DFT results

Cs₂Rb₂HgSb₂ [R-3m, No. 166], (0001)-plane biaxial strain: +2%, cell clamped out of plane by DFT-PBEsol -> calculated VBM–CBM gap 0.70 eV